{"compound": "Pr2Zr2O7", "space_group": "Fd-3m", "method": "r2SCAN meta-GGA", "energy offset between the first and second valence bands [eV]": 0.00}
{"compound": "BaAgP", "space_group": "I41md, tetragonal", "method": "DFT (PBEsol)", "formation enthalpy [eV/atom]": -0.75}
{"compound": "Fr2PtPo2", "space_group": "Immm", "method": "r²SCAN + SOC", "r2SCAN band gap with spin-orbit coupling [eV]": 0.50}
{"compound": "Ga4P3Sb", "space_group": "Cm, monoclinic", "system": "(0 1 0) surface plane, 4.0-Å-thick slab", "method": "AM05", "remark": "doubtful: it includes the strain energy of another functional's geometry", "surface formation energy [J/m²]": 0.52}
{"compound": "PbCdTe2", "space_group": "P3m1, trigonal", "method": "r²SCAN+rVV10", "V/N [Å^3/atom]": 33.9}
{"compound": "hexagonal CdS(11-20) on BaSiF6(10-10)", "method": "r²SCAN+rVV10 with HSE06 band edges", "hole barrier from CdS into BaSiF6 [eV]": 4.30, "electron barrier from BaSiF6 into CdS [eV]": -3.82}
{"compound": "TiN(100)/YN(100) interface", "method": "r²SCAN+rVV10", "shortest film–substrate distance [angstrom]": 2.42, "dipole potential step across the interface [eV]": 0.22}
{"compound": "cubic SnTe", "system": "conduction electrons", "method": "r²SCAN + SOC", "remark": "The undoped crystal's own electrons and holes change the coefficient by 10 μV/K or more up to 10¹⁸ per cm³ at 300 K, up to 10¹⁹ at 600 K and up to 10²⁰ at 900 K, and the second set's often at heavier doping and lower temperature too. Those values, of which some even have their sign reversed, hang on the gap, and on giving electrons and holes the same relaxation time. r2SCAN usually makes a gap too narrow. HSE06 gives these bands a gap of 0.06 eV", "maximum S²σ/τ at 300 K for abs(S) ≥ 100 μV/K [×10¹⁰ W/(m K² s)]": 25}
{"compound": "NbTeSeI2", "space_group": "C2/m, monoclinic", "method": "HSE06+D3", "average interlayer distance d [angstrom]": 7.325}
{"compound": "Fe4GeO8", "space_group": "R3m, rhombohedral", "method": "r²SCAN+U", "largest site-resolved magnetic moment [μB]": 3.70, "saturation magnetisation μ_0M_s [T]": 0.00, "energy gain of the FM state over the most stable alternative spin configuration [meV per magnetic atom]": -191}
{"compound": "WPt9In2", "space_group": "P4/mmm", "method": "r2SCAN meta-GGA", "DOS at the Fermi level [per eV per atom]": 0.40}
{"compound": "C12H13N3O3", "space_group": "P-1, triclinic", "method": "r²SCAN+rVV10", "energy above hull (E_hull) [meV per atom]": 179, "cohesive energy of the solid [eV/atom]": 4.96, "density [g/cm^3]": 1.51}
{"compound": "Fe4Sb3", "space_group": "C2/m, monoclinic", "method": "r2SCAN meta-GGA", "ωp [eV]": 3.68, "Fermi-surface rms average of vF [×10⁵ m/s]": 4.55, "ρ0 × λ [×10⁻¹⁶ Ω m²]": 20.6, "min. plasma freq. [eV]": 2.93, "largest principal plasma frequency [eV]": 4.17, "resistivity scaling figure of merit ρλ for the best axis [×10⁻¹⁶ Ω m²]": 17.4}
{"compound": "half-Heusler TiNiSn", "space_group": "F-43m, cubic", "system": "(1 1 0) surface plane, spin-paired calculation", "method": "r2SCAN meta-GGA", "surface formation energy [J/m²]": 2.03}
{"compound": "CrNiPt2", "space_group": "P4/mmm, tetragonal", "method": "r2SCAN meta-GGA", "Ni NQCC (absolute value) [MHz]": 10.4, "highest NQR transition frequency for Ni [MHz]": 5.18}
{"compound": "ZnNiGe2O6", "space_group": "C2/c, monoclinic", "system": "temperature: 300, mass of: Zn, mass: 24.3", "method": "Boltzmann equation in the hybrid HSE06, with Zn's mass set to 24.3", "remark": "without scattering by spins", "κL along b at 300 K (BTE, HSE06, one element's mass modified) [W/(m·K)]": 5.88, "κ_lat,c (300 K, BTE, HSE06, mass substitution on one element) [W/(m·K)]": 9.60}
{"compound": "CuS2", "space_group": "Pnnm, orthorhombic", "method": "r2SCAN meta-GGA", "Fermi-surface rms of the electron group velocity [×10⁶ m/s]": 0.61, "Allen–Dynes logarithmically averaged phonon energy [meV]": 18, "Allen–Dynes root-mean-square phonon frequency ω2 [meV]": 22, "λ⟨ω²⟩ [meV²]": 210, "median phonon energy weighted by α²F(ω)/ω [meV]": 17, "ħω_max [meV]": 65}
{"compound": "Ta2W2S3Se5", "space_group": "Pm, monoclinic", "system": "neutral Se_i, pure-element reservoirs, 24-atom supercell", "method": "r²SCAN+SOC", "remark": "doubtful: it includes the strain energy of another functional's geometry", "energy of formation [eV]": 2.42}
{"compound": "CaLaAu2", "space_group": "Amm2, orthorhombic", "method": "r2SCAN meta-GGA", "(ρλ)_max (worst transport axis) [×10⁻¹⁶ Ω m²]": 30.7}
{"compound": "Ba3(CN2)2", "space_group": "Immm, orthorhombic", "method": "r2SCAN meta-GGA", "EFG tensor eigenvalue Vzz for C [×10²¹ V/m²]": -3.24, "carbon electric field gradient (EFG) asymmetry parameter": 0.08, "EFG tensor eigenvalue Vzz for N [×10²¹ V/m²]": 1.61, "nitrogen electric field gradient (EFG) asymmetry parameter": 0.93, "N NQCC (absolute value) [MHz]": 0.796, "highest NQR transition frequency for N [MHz]": 0.781}
{"compound": "InGa3As4", "space_group": "P-43m", "system": "(110) surface", "method": "HSE06, as a correction to r²SCAN+rVV10", "surface ionization potential from the HSE06 hybrid functional [eV]": 5.24, "HSE06 electron affinity of the most stable surface [eV]": 4.08}
{"compound": "K2Cu2TeO6", "space_group": "C2/m", "method": "r²SCAN+U", "calculated band gap [eV]": 2.24}
{"compound": "LaTaSi", "space_group": "P4/nmm, tetragonal", "method": "r2SCAN meta-GGA", "SOC-corrected cohesive energy [eV/atom]": 5.91}
{"compound": "La3Al2O7", "space_group": "I4/mmm", "system": "Sn substituting for Al, 1 in 8", "method": "DFT (PBEsol)", "density of states N(E) averaged over approximately EF ± 0.4 eV [states/eV per atom]": 0.169}